* CaMgAgZn2 in Imm2, No. 44: r2SCAN unsigned quadrupole coupling constant (QCC) of Mg 1.78 MHz, highest Mg NQR frequency 0.487 MHz, silver electric field gradient (V_zz) -6.56 ×10²¹ V/m², Ag-site field-gradient asymmetry parameter 0.49
* Ag2GeS3 in Cc, No. 9: HSE06 lowest optical phonon frequency at Γ (imaginary shown as negative) 25.96 cm-1